Calculated properties

- CNNbTi (space group I41md, tetragonal): DFT-PBE unit cell volume 169.2 Å³, number of formula units Z 4